Computed values

copper gallium aluminum selenide (CuGaAl4Se8) [P-42m] by r2SCAN -> largest shear thickness coupling k2 0.2 %, largest clamped film e31f 0.08 C/m², largest harvesting figure 0.08 GPa
dravite (NaMg3Al6Si6O18(BO3)3(OH)4) by r2SCAN -> largest shear thickness coupling k2 1.8 %, largest clamped film e31f 0.16 C/m², largest harvesting figure 0.48 GPa
cadmium zinc selenide (CdZn3Se4) [P-43m] by r2SCAN -> largest shear thickness coupling k2 0.1 %, largest clamped film e31f 0.06 C/m², largest harvesting figure 0 GPa
Ba3Si6O9N4 [P3] by r2SCAN -> largest shear thickness coupling k2 1.1 %, largest clamped film e31f 0.30 C/m², largest harvesting figure 1.2 GPa